DFT results

| Formula | Symmetry | System | Method | Remark | Result |
|---|---|---|---|---|---|
| ordered Ta0.5Nb0.5S2 | P-3m1, No. 164 | under biaxial strain of -2% in the (0001) plane | HSE06+D3(BJ) | - | calculated band gap 0.00 eV |
| α-polonium | - | (311) surface, d_slab = 5.0 Å | hybrid DFT (HSE06) | doubtful: it includes the strain energy of another functional's geometry | surface energy per unit area 0.29 J m-2 |
| BaYTe2F | P4/mmm | - | r2SCAN+rVV10 | - | elastic modulus c11 109 GPa; elastic modulus c12 25.8 GPa; elastic modulus c13 12.4 GPa; elastic modulus c33 139 GPa; elastic modulus c44 16.2 GPa; elastic modulus c66 24.8 GPa |
| CoInTeO6 | P312, No. 149 | - | r2SCAN+U | - | principal EFG component Vzz at the Co site -0.77 ×10²¹ V/m²; EFG asymmetry (Co) 0.00; size of the Co NMR quadrupolar coupling CQ 7.81 MHz; Co NQR frequency ν_NQR (highest line) 1.67 MHz; principal EFG component Vzz at the In site -2.73 ×10²¹ V/m²; EFG asymmetry (In) 0.00 |
| AlZn2SbSO5 | P1, No. 1 | - | DFT (r2SCAN) | - | conduction-band effective mass 0.26 m0 |
| YScOSe2 | P4/nmm, No. 129 | - | hybrid DFT (HSE06) | without LO-TO splitting | highest optical phonon frequency at Γ 534 cm-1 |
| Pd3Zn3Al2 | P-62m, No. 189 | - | DFT (r2SCAN) | - | principal EFG component Vzz at the Pd site -7.12 ×10²¹ V/m²; EFG asymmetry (Pd) 0.11; size of the Pd NMR quadrupolar coupling CQ 114 MHz; Pd NQR frequency ν_NQR (highest line) 34.0 MHz; principal EFG component Vzz at the Zn site -5.32 ×10²¹ V/m²; EFG asymmetry (Zn) 0.46 |
| K6MnSe4 | P63mc, No. 186 | - | r2SCAN+rVV10 | - | K 3p PDOS per atom integrated over occupied states 6.0; K 3p-band center vs. VBM (occupied states) -13.82 eV; Mn 3d PDOS per atom integrated over occupied states 5.4; Mn 3d-band center vs. VBM (occupied states) -2.24 eV; Se 4p PDOS per atom integrated over occupied states 5.3; Se 4p-band center vs. VBM (occupied states) -1.29 eV |